Simulation summary

PBE predicts that monoclinic Cd4SSeTe2 [C2/m] has a cell volume of 413.0 Å³, a number of formula units Z of 2 and a volume per atom of 25.82 Å³. PBE gives monoclinic Na3(OH)2Br [P2_1/m] a cell volume of 323.7 Å³ and a number of formula units Z of 2.